r2SCAN meta-GGA gives half-Heusler MnIrSb a volume per atom of 19.1 Å³/atom.